At the r2SCAN+rVV10 level, PbFCl-type EuOCl (space group P4/nmm) shows a volume of the unit cell of 104.8 Å³ and a number of atoms in the cell of 6.
According to r2SCAN meta-GGA, RbBi2F7 (space group Cmmm) has a volume of the unit cell (Z = 2) of 381.8 Å³.
According to PBE+D3, Zn2Al3 (space group Immm) has a volume of the unit cell (10 atoms) of 155.0 Å³.
According to PBE+D3(BJ), NbMoS3Se (space group P3m1) has a volume of the unit cell (6 atoms) of 111.0 Å³.
According to DFT (PBEsol), Nb2NiAl3 (space group P63/mmc) has a volume of the unit cell of 175.4 Å³ and a number of formula units Z of 2.
At the DFT (PBEsol) level, MgPb2S3 (space group Immm) shows a volume of the unit cell of 277.1 Å³ and a number of formula units Z of 2.
At the r2SCAN+rVV10 level, LaBi26MnSe18S3 (space group R3) shows a volume of the unit cell (hexagonal axes) of 4464 Å³ and a number of formula units Z of 3.
At the r2SCAN+rVV10 level, TaRu5 (space group Cmmm) shows a volume of the unit cell (12 atoms) of 169.8 Å³.
According to optB86b-vdW, HgAs2 (space group P6_3/mmc) has a volume of the unit cell (Z = 2) of 157.7 Å³.
According to r2SCAN+SOC, SrCa2Au (space group P4mm) has a volume of the unit cell (4 atoms) of 139.7 Å³.
At the DFT (PBEsol) level, Sc2NiAg (space group P4/mmm) shows a volume of the unit cell of 69.16 Å³ and a number of atoms in the cell of 4.
At the PBEsol+D3(BJ) level, CsNaGeF6 (space group P312) shows a volume of the unit cell (Z = 1) of 165.8 Å³ and a volume per atom of 18.42 Å³.
At the DFT (PBEsol) level, NiSi (space group Pmmn) shows a volume of the unit cell (Z = 2) of 45.20 Å³.
According to PET-OMAD-S+D3(BJ) (machine-learned potential), Cu2BrCl (space group P-4m2) has a volume of the unit cell of 77.52 Å³ and a number of formula units Z of 1.
According to HSE06+D3, HfSeS (space group P3m1) has a volume of the unit cell (3 atoms) of 67.41 Å³.
According to r2SCAN+rVV10, DyI3 (space group C2/m) has a volume of the unit cell (Z = 4) of 677.0 Å³ and a volume per atom of 42.31 Å³.